Simulation summary

* Pt3Sn with Ag on 4 of 15 Pt sites: DFT-r2SCAN (remark: it fails the test of stability) relative volume of formation -10.7 %, heat of formation -0.304 eV/atom, energy with respect to the most stable combination of other phases 0.085 eV/atom
* CuDy₃GeS₇ in P6₃: DFT-r2SCAN constant-volume heat capacity at 50 K 77 J/(mol K), constant-volume heat capacity at 100 K 163 J/(mol K), constant-volume heat capacity at 200 K 245 J/(mol K), constant-volume heat capacity at 298 K 271 J/(mol K), constant-volume heat capacity at 600 K 292 J/(mol K), constant-volume heat capacity at 1000 K 296 J/(mol K)
* Pd2MnAl in P4/mmm: DFT-r2SCAN ΔE_hull 29 meV atom⁻¹, energy of cohesion 4.46 eV per atom, N(EF) 0.40 per eV per atom, bare Sommerfeld coefficient 3.76 mJ/(mol K²), density 8.41 g cm⁻³
* FeRu2O6 in P42/mnm: r2SCAN+U ΔE_hull 0.0 meV atom⁻¹, N(EF) 0.20 per eV per atom, bare Sommerfeld coefficient 4.23 mJ/(mol K²), density 6.21 g cm⁻³
* HfNbCS in P-6m2: PBEsol+DMFT electronic specific heat coefficient Cel/T 3.444 mJ/(mol K²)
* AsBiPt in P2₁3: DFT-r2SCAN ΔE_hull 56 meV atom⁻¹, energy of cohesion 3.99 eV per atom, N(EF) 0.12 per eV per atom, bare Sommerfeld coefficient 0.84 mJ/(mol K²), density 12.18 g cm⁻³, heat of formation with spin-orbit effects included -0.330 eV per atom
* IrNbNiPt in Pmmm: PBEsol+DMFT electronic specific heat coefficient Cel/T 3.520 mJ/(mol K²)
* AuGa₄Ni₃Y₂ in P-4m2: DFT-r2SCAN ΔE_hull 55 meV atom⁻¹, energy of cohesion 4.31 eV per atom, N(EF) 0.55 per eV per atom, bare Sommerfeld coefficient 13.0 mJ/(mol K²), density 8.21 g cm⁻³, heat of formation with spin-orbit effects included -0.621 eV per atom
* AlCo₂U₂ in P4/mbm: DFT-r2SCAN ΔE_hull 118 meV atom⁻¹, energy of cohesion 4.94 eV per atom, N(EF) 0.82 per eV per atom, bare Sommerfeld coefficient 9.70 mJ/(mol K²), density 12 g cm⁻³, heat of formation with spin-orbit effects included -0.219 eV per atom; vs experiment: density 11.85 g/cm³ (U3Si2 type, X-ray density)
* CaGeTe2 in Pm: r2SCAN+rVV10, harmonic, at constant volume constant-volume heat capacity at 298 K (r2SCAN, harmonic approximation) 96.8 J/(mol K)
* CdTi₂ in C2/m: PBEsol+DMFT electronic specific heat coefficient Cel/T 6.402 mJ/(mol K²)
* BBi₂Pt₆ in C2/m: DFT-r2SCAN ΔE_hull 130 meV atom⁻¹, energy of cohesion 5.08 eV per atom, N(EF) 0.42 per eV per atom, bare Sommerfeld coefficient 8.82 mJ/(mol K²), density 17.31 g cm⁻³, heat of formation with spin-orbit effects included 0.004 eV per atom
* Ag₃CoZn₄ in P4/mmm: PBEsol+DMFT electronic specific heat coefficient Cel/T 7.248 mJ/(mol K²)
* B₂FePt₃ in Fmm2, using the FeNi₃B₂ cell parameters: PBEsol+DMFT electronic specific heat coefficient Cel/T 11.460 mJ/(mol K²)
* Zr3FeZn2 in P4/mmm: DFT-r2SCAN ΔE_hull 32 meV atom⁻¹, energy of cohesion 4.35 eV per atom, N(EF) 0.58 per eV per atom, bare Sommerfeld coefficient 8.16 mJ/(mol K²), density 7.16 g cm⁻³
* Ca₂Ge₄Ni₃Ru in P-4m2: DFT-r2SCAN ΔE_hull 14 meV atom⁻¹, energy of cohesion 4.54 eV per atom, N(EF) 0.40 per eV per atom, bare Sommerfeld coefficient 9.4 mJ/(mol K²), density 6.55 g cm⁻³